Computed values

PO2Cl3 in P21 was studied in r2SCAN+D4, where its cell volume V equals 269.8 Å³ and its number of atoms in the cell equals 12.
Ho2CuGe4O12 in P-1 was studied in DFT-PBE, where its cell volume V (Z = 1) equals 258.8 Å³.
MgTiRhGa in F-43m was studied in DFT (r2SCAN), where its cell volume V (16 atoms) equals 238.6 Å³.
Within DFT (r2SCAN), Ca3Rh4Ge13 in Pm-3n is found to have a cell volume V (Z = 2) of 734.4 Å³.
MnRu4Pb3 in I4/mmm was studied in DFT (r2SCAN), where its cell volume V equals 271.4 Å³ and its number of formula units Z equals 2.
WC-type NbN was studied in revTPSS, where its cell volume V equals 22.09 Å³ and its number of formula units Z equals 1.
Within DFT (LDA), Ba2Se3 in I4_1md is found to have a cell volume V of 592.8 Å³ and a number of formula units Z of 4.
Ra4BiS5 in I4/m was studied in DFT (r2SCAN), where its cell volume V equals 680.2 Å³, its number of atoms in the cell equals 20 and its volume per atom equals 34.01 Å³.
Within DFT (r2SCAN), β-HfMo2O8 in C2/c is found to have a cell volume V of 568.1 Å³, a number of atoms in the cell of 44 and a volume per atom of 12.91 Å³.
Within DFT (r2SCAN), GdNi3IrB in P6/mmm is found to have a cell volume V of 156.0 Å³ and a number of atoms in the cell of 12.
Rb2Ti2O5 in C2/c was studied in r2SCAN+U, where its cell volume V (36 atoms) equals 563.0 Å³ and its volume per atom equals 15.64 Å³.
CePtSi in I4_1md was studied in hybrid DFT (HSE06), where its cell volume V (Z = 4) equals 242.1 Å³.
TiTaRuCo in P4mm was studied in DFT-PBEsol, where its cell volume V (Z = 1) equals 56.36 Å³.
Within r2SCAN+D3(BJ), β-O in R-3m (remark: doubtful: the pseudopotential, basis or grid may have caused an error) is found to have a cell volume V (hexagonal axes, 6 atoms) of 104.1 Å³ and a volume per atom of 17.36 Å³.
Within DFT (r2SCAN), rock-salt CaTe in Fm-3m is found to have a cell volume V of 260.9 Å³, a number of formula units Z of 4 and a volume per atom of 32.61 Å³.
Ag2InGaTe4 in I-4 was studied in WC, where its cell volume V equals 514.2 Å³, its number of atoms in the cell equals 16 and its volume per atom equals 32.14 Å³.